Calculated properties

TlCeF5 (Immm) | r2SCAN | distance to the next conduction band: 0.15 eV | hole mass: 2.4 m_e | hole density of states mass: 5.6 m_e | effective density of valence states at 300 K: 3.3e+20 per cm³ | distance to the next valence band: 1.62 eV